Calculated properties

Q: What does r2SCAN with HSE06 band edges give for an Er-on-Sr substitution in As2 Ga2 O7 Sr1 (R32) (in the growth that favours it most) (remark: The perfect crystal gains by a distortion that a defect or a carrier set off in another calculation, so it is probably unstable at 0 K, and these numbers are for the undistorted form)?
A: The formation energy with Fermi level at valence band top (charge +1) is -0.29 eV, the formation energy with Fermi level at valence band top (charge 0) is 2.78 eV and the formation energy with Fermi level at valence band top (charge -1) is 7.36 eV.